DFT results

Task: estimate the SCAN+rVV10 result for tetragonal La4Ni2Zn2BC in I4/mmm.
Answer: cell volume V 428.4 Å³ and number of formula units Z 2

Q: What does GGA-PBEsol give for trigonal Ga3BN3P in P3m1?
A: The conventional cell volume is 92.39 Å³ and the number of formula units Z is 1.